Within r2SCAN, cobalt cadmium boride (Co$_3$Cd$_2$B$_2$) in Cmmm, orthorhombic (remark: another spin order may be lower) is found to have a net magnetic moment of 3.97 μB per formula unit.
Within r²SCAN+U, Al$_6$CaLa$_3$O$_{18}$Th$_2$ in P321, trigonal is found to have a net magnetic moment of 0.00 μB per formula unit.
Within PBE, Y2In in Pnma is found to have a net magnetic moment of 0.00 μB per formula unit.
Within r²SCAN+rVV10, monoclinic Zn₂NbOCl₆ in C2/m is found to have a net magnetic moment of 0.00 μB per formula unit.
Within r2SCAN, intermetallic YScAl in Pnma, orthorhombic (remark: the magnetic order is undecided) is found to have a net magnetic moment of 0.00 μB per formula unit.
intermetallic MnPd$_2$Al$_4$ in R-3m, rhombohedral was studied in PBEsol (remark: other calculations of this phase find no net moment), where its net magnetic moment equals 1.84 μB per formula unit.
LuTaC2 in R-3m was studied in r2SCAN, where its net magnetic moment equals 0.00 μB per formula unit.
intermetallic Co$_2$HfAl in Fm-3m, cubic was studied in r2SCAN, where its net magnetic moment equals 0.00 μB per formula unit.
Within r²SCAN+rVV10, strontium calcium indium antimonide (Sr$_2$Ca$_2$InSb) in P2$_1$/m, monoclinic is found to have a net magnetic moment of 0.00 μB per formula unit.
Within r2SCAN, A15 IrMo$_3$ is found to have a net magnetic moment of 0.00 μB per formula unit.
Within r²SCAN+rVV10, BeBr$_2$CsH in P2$_1$2$_1$2$_1$, orthorhombic is found to have a net magnetic moment of 0.00 μB per formula unit.
Ca2LuTaO6 in P21/c was studied in r²SCAN+rVV10, where its net magnetic moment equals 0.00 μB per formula unit.
Within r2SCAN, Na2Ti7Mn2O19 in C2/m is found to have a net magnetic moment of 0.00 μB per formula unit.
Ag$_2$CuFeO$_8$P$_2$ in P-4, tetragonal was studied in optPBE-vdW (remark: another spin order may be lower), where its net magnetic moment equals 4.38 μB per formula unit.
NaCl-type indium monoselenide was studied in r²SCAN+rVV10, where its net magnetic moment equals 0.00 μB per formula unit.
Within r²SCAN+rVV10, K2MgPa2Se6 in C2/m is found to have a net magnetic moment of 0.00 μB per formula unit.
Within PBEsol, strontium lanthanum ruthenium oxide (Sr$_2$LaRu$_3$O$_9$) in P-3m1, trigonal (remark: another spin order may be lower) is found to have a net magnetic moment of 4.03 μB per formula unit.
Within PBEsol, ZnCuAl4O8 in F-43m (remark: another spin order may be lower) is found to have a net magnetic moment of 1.00 μB per formula unit.
intermetallic Co$_3$CuNi$_4$ in Cm, monoclinic was studied in r2SCAN (remark: another spin order may be lower), where its net magnetic moment equals 8.34 μB per formula unit.
Within r2SCAN, VSn2PtS8 in Cm (remark: another spin order may be lower) is found to have a net magnetic moment of 1.00 μB per formula unit.
AgLu$_{12}$O$_{48}$Y$_{11}$ in Cm, monoclinic was studied in HSEsol (remark: the magnetic order is undecided), where its net magnetic moment equals 2.00 μB per formula unit.
Within r2SCAN, magnesium titanium rhenium nitride (Mg$_4$Ti$_{15}$ReN$_{20}$) in P4/m, tetragonal is found to have a net magnetic moment of 0.00 μB per formula unit.
CrMoS4Cl in P4/nmm was studied in rVV10, where its net magnetic moment equals 0.00 μB per formula unit.
barium aluminum silicide (BaAl$_2$Si$_2$) in P-3m1, trigonal was studied in PBE, where its net magnetic moment equals 0.00 μB per formula unit.